First-principles data

| formula | space group | functional | strongest IR peak position [1/cm] | absolute infrared intensity of the most intense band [km/mol] | sum of IR intensities [km/mol] | highest polar LO phonon frequency [1/cm] |
|---|---|---|---|---|---|---|
| CdMgS$_2$ | Pna2$_1$ | r2SCAN | 324 | 194 | 1308 | 397 |
| In2S3 | Fddd | r2SCAN | 134 | 424 | 2557 | 309 |
| RuAg$_2$F$_6$ | C2/m | r2SCAN and HSE06 | 560 | 877 | 2530 | 655 |
| Ca$_3$AsCl$_3$ | Pm-3m | r2SCAN+rVV10 and r2SCAN | 186 | 1226 | 2068 | 304 |